tetragonal V2HfC [No. 129] by r²SCAN -> volume 13.5 Å³/atom
RuRh5Pt2 [I4/mmm] by r²SCAN -> volume 14.1 Å³/atom
tetragonal Pd2Nb3 [No. 139] by r2SCAN-L -> volume 16.7 Å³/atom
orthorhombic In2PtCe [No. 63] by PBEsol -> volume 21.9 Å³/atom